Calculated properties

Compound & Space group & Case & Functional & Result \\
\hline
RhRuF6 & R-3 & for T = 300 K & DFT-r2SCAN & heat-carrier mean free path (median) 51 nm; median group velocity of heat-carrying phonons 3.6 km s⁻¹; median relaxation time τ of the heat carriers 13 ps \\
LaHBrF & R-3m & - & r2SCAN+rVV10 & closest La–H contact distance 2.34 Å; closest La–F contact distance 2.47 Å; closest La–Br contact distance 3.08 Å \\